ScCu$_{3}$Ga$_{2}$ (space group P6$_{3}$/mmc, #194) / r2SCAN / shear modulus: 55 GPa / Young's modulus: 143 GPa
K$_{3}$B$_{6}$O$_{10}$Cl (space group R3m, #160), neutral V$_{\mathrm{B}}$ center (4-fold site), 60-atom simulation cell / DD-RSH-CAM (remark: doubtful) / computed widest gap near the Fermi level: 4.906 eV
CaTiPb$_{2}$O$_{6}$ (space group F$\bar{4}$3m, #216) / SevenNet-0 (machine-learned potential) (remark: without LO-TO splitting) / top optical phonon: 804 cm⁻¹
stibnite Sb2S3 (space group Pnma) / r2SCAN+SOC / undoped conductivity over relaxation time (a, 900 K): 0.00034 ×10¹⁸ per Ω m s / undoped conductivity over relaxation time (b, 900 K): 0.0038 ×10¹⁸ per Ω m s / undoped conductivity over relaxation time (c, 900 K): 0.00089 ×10¹⁸ per Ω m s
Zr6NbBi2 (space group P-62m) / r2SCAN / field gradient Vzz (Nb): 3.68 ×10²¹ V/m² / field gradient's asymmetry (Nb): 0.00 / quadrupole coupling size (Nb): 28.5 MHz / highest NQR line (Nb): 4.75 MHz / field gradient Vzz (Bi): 3.49 ×10²¹ V/m² / field gradient's asymmetry (Bi): 0.00
SrPtSb (space group P-6m2) / r2SCAN+rVV10 / highest phonon frequency: 201 cm-1 / mean phonon frequency: 106 cm-1 / Debye temperature of the mean phonon frequency: 203 K / widest phonon gap: 40 cm-1 / zero point energy: 19.7 meV/atom / isochoric specific heat at 298 K: 0.180 J/(g K)
Y$_{2}$BiTeO$_{8}$ (space group Cmmm, #65) / r2SCAN / states at the Fermi level: 0.14 per eV per atom
KIn(CO$_{3}$)$_{2}$ (space group R$\bar{3}$, #148) / HSE06 / computed least direct gap: 6.07 eV / computed band gap with spin-orbit coupling: 5.40 eV
C$_{8}$H$_{7}$Br$_{3}$N$_{2}$O$_{3}$ (space group P$\bar{1}$, #2) / r2SCAN+rVV10 / electrons per atom (filled shells, N 2p): 3.5 / band centre from the valence band top (filled shells, N 2p): -5.88 eV / electrons per atom (filled shells, Br 4p): 5.0 / band centre from the valence band top (filled shells, Br 4p): -3.21 eV
IrHfBa2O6 (space group R-3m, no. 166) / r2SCAN / volume: 14.3 Å³ per atom
antifluorite Be2B (space group Fm-3m) / LAK / elastic constant C33: 269 GPa / elastic constant C44: 145 GPa / elastic constant C66: 145 GPa
Zr$_{2}$TiNi$_{2}$Pd$_{2}$As$_{4}$ (space group Pm, #6), positive charge carriers (holes) / r2SCAN+SOC (remark: The undoped crystal's own electrons and holes change the coefficient by 10 μV/K or more up to 10²⁰ per cm³ at 300 K, up to 10²¹ at 600 K and up to 10²¹ at 900 K, and the second set's often at heavier doping and lower temperature too. Those values, of which some even have their sign reversed, hang on the overlap, and on giving electrons and holes the same relaxation time. r2SCAN can close a real gap. HSE06 gives these bands no gap) / Seebeck coefficient at 600 K (doping 1e+18 per cm³): -4 μV/K / Seebeck coefficient at 600 K (doping 1e+19 per cm³): -4 μV/K / Seebeck coefficient at 600 K (doping 1e+20 per cm³): 4 μV/K / Seebeck coefficient at 600 K (doping 1e+21 per cm³): 40 μV/K
Sr$_{3}$Au$_{4}$Sb$_{2}$ (space group C2/m, #12) / r2SCAN+rVV10 / reflectance (450 nm): 51 % / reflectance (550 nm): 51 % / reflectance (633 nm): 48 % / reflectance (650 nm): 46 %
Ga/In$_{2}$AsP (001) Schottky contact / r2SCAN with HSE06 band edges (remark: this method failed a lab check: a barrier's change between two contacts on one III–V crystal; this method failed a lab check: a barrier's change between two nitrides or other such compounds on Si or Ge) / electron barrier: 0.08 eV / hole barrier: 0.67 eV
VNiP (space group P-62m) / r2SCAN / energy of formation: -0.81 eV per atom
Nb$_{2}$WZn (space group P4/mmm, #123) / r2SCAN / volume: 16.5 Å³ per atom
ZnMnF$_{6}$ (space group P$\bar{3}$1c, #163) / r2SCAN+U (remark: without LO-TO splitting) / top optical phonon: 714 cm⁻¹
K$_{8}$Ba$_{4}$Y$_{4}$Se$_{11}$SI$_{3}$Br (space group Pm, #6) / r2SCAN / volume: 33.8 Å³ per atom
CaAgP (space group F$\bar{4}$3m, #216) / r2SCAN / computed band gap: 0.64 eV
Co (0001)/ML Sb$_{2}$Te$_{3}$ junction / r2SCAN+rVV10 / unrelaxed work of separation: 1.39 J/m² / spacing: 2.26 Å / work function of the contact: 5.09 eV / change of vacuum level on adding the sheet: -0.800 eV
SeS7 (space group C2/c) / HSE06 / computed least direct gap: 2.96 eV
HfRu$_{2}$Se$_{6}$ (space group Pnnm, #58) / r2SCAN+rVV10 / volume: 20.3 Å³ per atom
ordered In$_{0.25}$Al$_{0.75}$P$_{0.25}$Sb$_{0.75}$ (space group R3m, #160) / MS0 / energy of formation: -0.27 eV per atom
Ra$_{2}$PaTiO$_{6}$ (space group Fm$\bar{3}$m, #225) / r2SCAN / mean Bader charge (Ra): 1.61 e / mean Bader charge (Pa): 2.82 e / mean Bader charge (Ti): 2.05 e / mean Bader charge (O): -1.35 e
crystalline MoZrN$_{2}$ deposited on HfO$_{2}$ / r2SCAN with HSE06 band edges (remark: a learned potential made the glass; doubtful) / hole barrier: 4.272 eV
FePd2 (space group P63/mmc) / r2SCAN / mean surface energy of the equilibrium shape: 1.50 J/m² / share of the equilibrium shape on its main form of face: 32 % / flatness of the equilibrium shape: 1.31 / elongation of the equilibrium shape: 1 / sphericity of the equilibrium shape: 0.91 / formation energy of a 5 nm particle: 0.060 eV per atom
AgCuSn2Te4 (space group Fmm2) / r2SCAN+rVV10 / bulk modulus: 28 GPa
ordered SnTa$_{0.5}$Nb$_{0.5}$S$_{2}$ (space group P$\bar{6}$m2, #187) / r2SCAN / states at the Fermi level: 0.27 per eV per atom
a-Si$_{0.53}$Al$_{0.47}$O$_{1.77}$ / r2SCAN (remark: a learned potential made the glass) / static dielectric constant: 5.47
InGaP (In content 25%)/In$_{0.4375}$Al$_{0.5}$Ga$_{0.0625}$P heterojunction on In$_{0.25}$Ga$_{0.75}$P(001) / HSE06+SOC / hole barrier from the first layer into the second: 0.220 eV / computed first layer's gap: 2.181 eV / computed second layer's gap: 2.140 eV
Zn$_{2}$InAl$_{2}$ (space group I4/mmm, #139) / r2SCAN / permittivity at 633 nm (ε1): -23 / permittivity at 633 nm (ε2): 36
C54 TiSi2 (space group Fddd), +0.75% shear strain between [100] and [001] / BLYP / density of states within about 0.2 eV of the Fermi level: 0.394 states/eV per atom / energy relative to the unstrained cell: 0.247 meV/atom / shear stress: 0.686 GPa